Simulation summary

Ni2RhBi4 (C2/m); r²SCAN; energy above hull 41 meV/atom; cohesive energy 3.47 eV/atom; states at Fermi level 0.50 per eV per atom; unenhanced Sommerfeld coefficient 8.19 mJ/(mol K²); density 11.29 g/cm³; formation energy with spin-orbit coupling 0.001 eV/atom
BaAu (Pm-3m); r²SCAN; energy above hull 27 meV/atom; cohesive energy 3.49 eV/atom; states at Fermi level 0.81 per eV per atom; unenhanced Sommerfeld coefficient 3.82 mJ/(mol K²); density 8.75 g/cm³; formation energy with spin-orbit coupling -0.749 eV/atom